Simulation summary

Crystal; Symmetry; Theory; Hole deformation potential [eV]
Tl2MgSiTe4; I-42m; strained cells' levels (r²SCAN, without spin-orbit coupling); 2.6
Ga2GeSe; I-42d; strained cells' levels (r²SCAN, without spin-orbit coupling); 1.5
Ba3Rh(CN)3; P6_3/m; strained cells' levels (r²SCAN, without spin-orbit coupling); 1.5